DFT results

1. Tm₆Ni₂Ga (#71): r2SCAN ħω_p (intraband, unscreened) 1.81 eV, lowest principal unscreened plasma frequency 1.62 eV, lowest bulk plasmon energy 13.96 eV, quasi-static Q_LSPR (−ε1/ε2) at 633 nm 0.16, solar absorptance of an opaque sample 42 %, visible light transmission (VLT) through a 10 nm film 26 %
2. SrSc₂Ga₄ (#71): r2SCAN ħω_p (intraband, unscreened) 2.98 eV, lowest principal unscreened plasma frequency 2.02 eV, lowest bulk plasmon energy 13.28 eV, solar absorptance of an opaque sample 50 %, visible light transmission (VLT) through a 10 nm film 36 %, bandwidth of hyperbolic dispersion 0.00 eV
3. MnRh2Ir (P4/mmm): r2SCAN ħω_p (intraband, unscreened) 5.17 eV, lowest principal unscreened plasma frequency 4.73 eV, quasi-static Q_LSPR (−ε1/ε2) at 633 nm 0.58, solar absorptance of an opaque sample 25 %, visible light transmission (VLT) through a 10 nm film 13 %, bandwidth of hyperbolic dispersion 0.00 eV
4. SrPd₂Al₉ (#191): r2SCAN ħω_p (intraband, unscreened) 4.18 eV, lowest principal unscreened plasma frequency 3.92 eV, lowest bulk plasmon energy 14.65 eV, solar absorptance of an opaque sample 36 %, visible light transmission (VLT) through a 10 nm film 11 %, bandwidth of hyperbolic dispersion 0.00 eV
5. CaAgGe₂ (#62): r2SCAN ħω_p (intraband, unscreened) 3.33 eV, lowest principal unscreened plasma frequency 2.15 eV, lowest bulk plasmon energy 13.92 eV, solar absorptance of an opaque sample 52 %, visible light transmission (VLT) through a 10 nm film 29 %, bandwidth of hyperbolic dispersion 0.00 eV
6. Zr2AuAl (P4/mmm): r2SCAN ħω_p (intraband, unscreened) 4.67 eV, lowest principal unscreened plasma frequency 3.47 eV, lowest bulk plasmon energy 14.73 eV, quasi-static Q_LSPR (−ε1/ε2) at 633 nm 0.07, solar absorptance of an opaque sample 41 %, visible light transmission (VLT) through a 10 nm film 26 %
7. MnRh₃Ga₄ (#123): r2SCAN ħω_p (intraband, unscreened) 4.10 eV, lowest principal unscreened plasma frequency 3.98 eV, lowest bulk plasmon energy 19.05 eV, solar absorptance of an opaque sample 44 %, visible light transmission (VLT) through a 10 nm film 28 %, bandwidth of hyperbolic dispersion 0.00 eV
8. SrCo₄Si₆ (#121): r2SCAN ħω_p (intraband, unscreened) 2.49 eV, lowest principal unscreened plasma frequency 1.52 eV, lowest bulk plasmon energy 18.81 eV, solar absorptance of an opaque sample 54 %, visible light transmission (VLT) through a 10 nm film 20 %, bandwidth of hyperbolic dispersion 0.00 eV
9. LaAl3 (Cmcm): r2SCAN ħω_p (intraband, unscreened) 2.47 eV, lowest principal unscreened plasma frequency 2.08 eV, lowest bulk plasmon energy 13.27 eV, quasi-static Q_LSPR (−ε1/ε2) at 633 nm 0.05, solar absorptance of an opaque sample 39 %, visible light transmission (VLT) through a 10 nm film 17 %
10. Ca4SbTe3 (Pm-3m): r²SCAN+rVV10 ħω_p (intraband, unscreened) 2.22 eV, lowest bulk plasmon energy 1.17 eV, extent of the optically clear region above the plasmon energy 0.00 eV, solar absorptance of an opaque sample 76 %, visible light transmission (VLT) through a 10 nm film 89 %, average imaginary part of the interband relative permittivity (800–2500 nm) 5.4
11. Ca₄Ag₃Sn (#25): r2SCAN ħω_p (intraband, unscreened) 3.58 eV, lowest principal unscreened plasma frequency 2.57 eV, lowest bulk plasmon energy 10.59 eV, quasi-static Q_LSPR (−ε1/ε2) at 633 nm 0.61, solar absorptance of an opaque sample 37 %, visible light transmission (VLT) through a 10 nm film 40 %
12. Ga2Sn (Fd-3m): r2SCAN ħω_p (intraband, unscreened) 10.64 eV, lowest bulk plasmon energy 13.42 eV, quasi-static Q_LSPR (−ε1/ε2) at 633 nm 3.3, solar absorptance of an opaque sample 7 %, visible light transmission (VLT) through a 10 nm film 9 %, average imaginary part of the interband relative permittivity (800–2500 nm) 104